Computed values

When w-aluminium nitride is calculated with PW91, the unit cell volume is 42.60 Å³ and the number of formula units Z is 2. We ran MACE-MPA-0 (machine-learned potential) on Ag3Cu3Sn2 (P-6m2) and found that its volume of the unit cell is 136.6 Å³ and its number of atoms in the cell is 8. We ran r2SCAN on Ta2AsP (R3m) and found that its volume of the conventional unit cell (hexagonal axes, 12 atoms) is 201.0 Å³. We ran HSE06+D3 on NbSeO4 (Pnma) and found that its unit cell volume is 667.2 Å³ and its number of formula units Z is 8. We ran HSE06 on LuAl (Pm-3m) and found that its cell volume is 43.44 Å³, its number of formula units Z is 1 and its volume per atom is 21.72 Å³. When La4AlInO (I4mm) is calculated with r2SCAN, the volume of the conventional unit cell (Z = 2) is 417.4 Å³. We ran LDA on Cd3Zn3SeTe5 (P3m1) and found that its unit cell volume (12 atoms) is 357.0 Å³ and its volume per atom is 29.75 Å³. We ran LAK on Al3SbAs2 (P-3m1) and found that its unit cell volume is 122.3 Å³ and its number of formula units Z is 1. We ran r²SCAN+rVV10 on Ho3AsSeS (C2/m) and found that its cell volume is 536.2 Å³ and its number of formula units Z is 4. We ran r2SCAN on VCrPd4 (P4/mmm) and found that its unit cell volume is 86.28 Å³ and its number of formula units Z is 1. We ran r2SCAN on Ba8Co8O23 (Amm2) and found that its unit cell volume (Z = 2) is 1058 Å³ and its volume per atom is 13.57 Å³. We ran PET-OMat-S (machine-learned potential) on HfZrTi6Ge4 (Amm2) and found that its unit cell volume is 412.7 Å³ and its number of atoms in the cell is 24. When TiTe3 (titanium tritelluride) (P2_1/m) is calculated with r²SCAN+D3(BJ), the volume of the conventional unit cell is 216.0 Å³ and the number of formula units Z is 2. When HgAs2O6 (P-31m) is calculated with r2SCAN, the volume of the conventional unit cell (Z = 1) is 103.5 Å³ and the volume per atom is 11.50 Å³. When Li2GeS3 (lithium metathiogermanate) (Cc) is calculated with PET-OMAD-S+D3(BJ) (machine-learned potential), the cell volume V is 455.6 Å³ and the number of formula units Z is 4. We ran r2SCAN on MgZnO2 (P4/nmm) and found that its volume of the unit cell (8 atoms) is 76.21 Å³.